DFT results

According to HSE06, VPd2Zn [No. 65] has a mean density of states in a window of roughly ±0.4 eV centred on EF of 0.439 states/eV per atom.
At the r2SCAN level, the point defect Mo_W^{0} in NbW2Mo3 [No. 65] (supercell size: 36 atoms) shows a mean density of states in a window of roughly ±0.4 eV centred on EF of 0.453 states/eV per atom.
According to LDA, Ti4CoCu3 [P4mm] has an atomic volume of 13.1 Å^3/atom.
According to r2SCAN, Y2PtAu [Fm-3m] has an average net Bader charge per Y atom of 1.75 e, an average net Bader charge per Pt atom of -1.93 e and an average net Bader charge per Au atom of -1.56 e.
According to PBEsol+DMFT at 600 K with a fixed double counting, paramagnetic, Nb3Ni3C [No. 227] has a band gap of the paramagnetic state from DMFT of 0.0 eV, a mass renormalisation factor within DMFT of 1.26, a DMFT Sommerfeld coefficient per mole of formula units of 27.3 mJ/(mol K²), a maximum DMFT instantaneous local moment √⟨m_z²⟩ of 1.71 μB and a largest long-lived local moment of the paramagnet along a single axis from dynamical mean-field theory of 0.13 μB.
At the r2SCAN level, MnRhPdZn [No. 216] shows a reflectance at a wavelength of 450 nm of 53 %, a reflectance at a wavelength of 550 nm of 55 %, a reflectance at a wavelength of 633 nm of 55 % and a reflectance at a wavelength of 650 nm of 55 %.
At the r2SCAN level, PtCu2Au2 [Cmmm] shows a ħω_p of 7.07 eV, a root mean square (RMS) electron velocity on the Fermi surface of 9.42 ×10⁵ m/s, a bulk resistivity × electron mean free path of 9.48 ×10⁻¹⁶ Ω m², a lowest plasma frequency ωp of 6.95 eV, a maximum Drude plasma frequency of 7.16 eV and a best-axis ρλ of 8.95 ×10⁻¹⁶ Ω m².
At the PBEsol level, MgCd2HgSe4 [No. 25] shows a frequency of the lowest Γ-point optical mode (negative values denote imaginary frequencies) of 25.99 cm^-1, a directionally averaged lattice thermal conductivity κL at 300 K of 1.883 W/m-K and a κl,avg (300 K, no isotope scattering) of 1.901 W/m-K.